crystal; space group; system; method; phonon frequency below which 50% of the heat is carried [cm-1]; phonon frequency below which 90% of the heat is carried [cm-1]
BiInTa2O8; P-1, No. 2; T = 300 K; r2SCAN; 51; 287
Y2Ti4O11; C2/c, No. 15; T = 300 K; r2SCAN; 66; 270
Al2O3; C2/m; at 300 K; r2SCAN; 99; 395
Sn3SeS3; P2_1/m, No. 11; T = 300 K; r2SCAN+rVV10; 38; 137
CoNbO4; C2/m, No. 12; T = 600 K; r2SCAN+U; 88; 294
Mg2ScNbO6; R3; at 600 K; r2SCAN; 83; 208
CuGeSiP3; Cm, No. 8; T = 300 K; r2SCAN; 55; 125
Ba2FeUO6; Fm-3m, No. 225; T = 300 K; r2SCAN+U; 76; 282
YWN3; C2/c, No. 15; T = 300 K; r2SCAN; 53; 141
TaOBr3; C2/m; at 300 K; r2SCAN+rVV10; 104; 608
Sr5Nb4O15; P-3c1, No. 165; T = 300 K; r2SCAN; 54; 221
Mn2O3F; Amm2, No. 38; T = 600 K; r2SCAN+U; 121; 319
CoMn2O6; C2/m, No. 12; T = 300 K; r2SCAN+U+rVV10; 143; 293
Ag2In2SeS3; C2, No. 5; T = 300 K; r2SCAN+rVV10; 35; 93
B13C2; R-3m; at 600 K; r2SCAN; 177; 436
Ba2LuInSe5; Cmc2_1, No. 36; T = 600 K; r2SCAN+rVV10; 34; 88